H_N in Ta3N5 (Cmcm, no. 63) (Wyckoff position 8f (0, 0.05, 0.12), chemical potentials set by the host's decomposition products) was studied in r2SCAN with HSE06 band edges (remark: further charges may be stable), where its ΔHf (EF = E_VBM + Eg/2) equals 0.25 eV.